DFT results

crystal; symmetry; method; result
Ca2 Ir1; I4/mcm; r2SCAN meta-GGA; conventional cell volume (12 atoms) 301.8 Å³
Ag2 F7 Zr1; Cmcm; PBE0; cell volume V (Z = 4) 618.8 Å³